[r2SCAN+D4] monoclinic GdCd4O(BO3)3 (Cm): unit-cell volume = 429.1 Å³, number of formula units Z = 2
[DFT-r2SCAN] orthorhombic Cu2InGaSe2S2 (Fmm2): unit-cell volume = 685.5 Å³, number of formula units Z = 4
[r2SCAN+rVV10] tetragonal CuMgZnInTe4 (I-4): unit-cell volume = 483.8 Å³, number of formula units Z = 2
[DFT-PBEsol] nine-layer rhombohedral barium ruthenate: unit-cell volume (hexagonal axes) = 603.0 Å³, number of formula units Z = 9, volume per atom = 13.40 Å³
[MACE-MPA-0 (machine-learned potential)] tetragonal Cu2GaZn3 (P-4m2): unit-cell volume (6 atoms) = 98.44 Å³
[SevenNet-l3i5 (machine-learned potential)] Ta2TiCo9 (P-3m1): unit-cell volume = 143.9 Å³, number of formula units Z = 1
[SevenNet-0+D3(BJ) (machine-learned potential)] cubic K2LiAlH6 (Fm-3m): unit-cell volume (40 atoms) = 456.4 Å³
[DFT-PBE] rhombohedral Ba2LaRuO6 (R-3): unit-cell volume (hexagonal axes, 30 atoms) = 481.4 Å³
[DFT-HSE06] trigonal Zn8SSe7 (P3m1): unit-cell volume = 363.8 Å³, number of formula units Z = 1
[DFT-PBEsol] rhombohedral Li4Co3IrTe8 (R-3m): unit-cell volume (hexagonal axes, 48 atoms) = 1212 Å³
[DFT-r2SCAN] HfTaFe2Ga10 (I4/mmm): unit-cell volume = 431.4 Å³, number of formula units Z = 2
[DFT-r2SCAN] SrThPd6 (P4/mmm): unit-cell volume (24 atoms) = 444.0 Å³
[DFT-r2SCAN] Mg3SnSeTe3 (R3m): unit-cell volume (hexagonal axes) = 637.4 Å³, number of atoms in the cell = 24, volume per atom = 26.56 Å³
[DFT-HSE06] monoclinic caesium carbonate (Cs2CO3) (P21/c): unit-cell volume (Z = 4) = 530.9 Å³
[RPBE] tetragonal LaRu2P2 (I4/mmm): unit-cell volume (Z = 2) = 182.5 Å³
[DFT (LDA)] La2ZrN2S2 (P-6m2): unit-cell volume (Z = 1) = 136.4 Å³